Simulation summary

| Formula | Symmetry | Functional | Result |
|---|---|---|---|
| Sr4Zr3O10 | #61 | DFT-r2SCAN | minimum Zr–O interatomic distance 2.09 Å; minimum Sr–O interatomic distance 2.44 Å |
| Sc2HI3 | #12 | r2SCAN+rVV10 | minimum Sc–H interatomic distance 2.06 Å; minimum Sc–I interatomic distance 2.84 Å |
| Zn2Cr2O7 | #8 | r2SCAN+U | minimum Cr–O interatomic distance 1.61 Å; minimum Zn–O interatomic distance 1.97 Å |
| beta-copper divanadate | - | r2SCAN+U | minimum V–O interatomic distance 1.65 Å; minimum Cu–O interatomic distance 1.92 Å |
| YPd2Ga4 | #62 | DFT-r2SCAN | minimum Pd–Ga interatomic distance 2.52 Å; minimum Y–Ga interatomic distance 2.98 Å |
| TlBiSnCl6 | P42nm | r2SCAN+rVV10 | minimum Bi–Cl interatomic distance 2.70 Å; minimum Sn–Cl interatomic distance 2.78 Å; minimum Tl–Cl interatomic distance 3.10 Å |
| Cu3Fe4AmO12 | #204 | r2SCAN+U | minimum Cu–O interatomic distance 1.88 Å; minimum Fe–O interatomic distance 2.00 Å; minimum Am–O interatomic distance 2.58 Å |
| Sc5Sb4Te | #87 | r2SCAN+rVV10 | minimum Sc–Sb interatomic distance 2.89 Å; minimum Sc–Te interatomic distance 2.93 Å |
| PdPt5Zn6 | P2/m | DFT-r2SCAN | minimum Pt–Zn interatomic distance 2.64 Å; minimum Pd–Zn interatomic distance 2.66 Å |
| TaNb2Ru3 | #51 | DFT-r2SCAN | minimum Ta–Ru interatomic distance 2.62 Å; dNN(Nb–Nb) 2.69 Å |
| Gd2YMg3Rh2Cu | Amm2 | DFT-r2SCAN | minimum Mg–Cu interatomic distance 2.68 Å; minimum Mg–Rh interatomic distance 2.85 Å; minimum Gd–Rh interatomic distance 2.97 Å; minimum Y–Rh interatomic distance 2.99 Å |
| Li2HgNiF6 | #14 | r2SCAN+U | minimum Li–F interatomic distance 1.86 Å; minimum Ni–F interatomic distance 1.98 Å; minimum Hg–F interatomic distance 2.16 Å |
| V13Mo3 | Amm2 | DFT-r2SCAN | minimum V–Mo interatomic distance 2.54 Å; dNN(V–V) 2.55 Å |
| La2Rh5ZnB2 | #127 | DFT-r2SCAN | minimum Rh–B interatomic distance 2.25 Å; minimum La–B interatomic distance 2.77 Å; minimum Rh–Zn interatomic distance 2.80 Å |
| Cs2Se5 | #19 | r2SCAN+rVV10 | dNN(Se–Se) 2.33 Å; minimum Cs–Se interatomic distance 3.52 Å |
| RbTaWO6 | #74 | DFT-r2SCAN | minimum W–O interatomic distance 1.90 Å; minimum Ta–O interatomic distance 1.96 Å; minimum Rb–O interatomic distance 3.12 Å |